Calculated properties

With DFT (PBEsol), we obtain for ordered MgS0.25Se0.5Te0.25 (P-4m2, #115) (uniaxial strain ε = -0.8% along [110]) (remark: without LO-TO splitting) a highest phonon wavenumber at q = 0 (without LO–TO splitting) of 336 1/cm. With DFT (PBEsol), we obtain for ordered In0.5Al0.5P (Pmm2, #25) (remark: without LO-TO splitting) a highest phonon wavenumber at q = 0 (without LO–TO splitting) of 441 1/cm. With PET-OMat-S (machine-learned potential), we obtain for Fe3Al2Si (P-3m1, #164) (remark: without LO-TO splitting) a highest phonon wavenumber at q = 0 (without LO–TO splitting) of 392 1/cm. With r2SCAN+U, we obtain for La5Mo2O12 (P1, #1) (remark: without LO-TO splitting) a highest phonon wavenumber at q = 0 (without LO–TO splitting) of 725 1/cm. With HSE06 hybrid DFT, we obtain for ordered MnCd0.5Hg0.5S1.5Se0.5 (Pm, #6) (remark: not the ground state; without LO-TO splitting) a highest phonon wavenumber at q = 0 (without LO–TO splitting) of 289 1/cm. With HSE06+D3(BJ), we obtain for HgGaBr4 (P-1, #2) (under 6 GPa) (remark: without LO-TO splitting) a highest phonon wavenumber at q = 0 (without LO–TO splitting) of 317 1/cm. Calculations on ScPtPdIn (F-43m, #216) (-2.4% biaxial strain parallel to (111)) with HSE06 hybrid DFT (remark: without LO-TO splitting) yield a highest phonon wavenumber at q = 0 (without LO–TO splitting) of 237 1/cm. Calculations on Pt5SiAs (P4/mmm, #123) (in the unit cell of Ni5SiAs) with MACE-MPA-0 (machine-learned potential) (remark: without LO-TO splitting) yield a highest phonon wavenumber at q = 0 (without LO–TO splitting) of 417 1/cm. Calculations on CsYRuH6 (F-43m, #216) with DFT (PBEsol) (remark: without LO-TO splitting) yield a highest phonon wavenumber at q = 0 (without LO–TO splitting) of 1734 1/cm. Calculations on CsPbSbBr6 (P312, #149) with MACE-MPA-0 (machine-learned potential) (remark: without LO-TO splitting) yield a highest phonon wavenumber at q = 0 (without LO–TO splitting) of 176 1/cm. Calculations on Ba3Pd3Zn3CdSi2 (Cm) with r2SCAN meta-GGA (remark: without LO-TO splitting) yield a highest phonon wavenumber at q = 0 (without LO–TO splitting) of 293 1/cm. Calculations on TiIn3C3 (P63/mmc, #194) with PET-OMat-S (machine-learned potential) (remark: without LO-TO splitting) yield a highest phonon wavenumber at q = 0 (without LO–TO splitting) of 683 1/cm.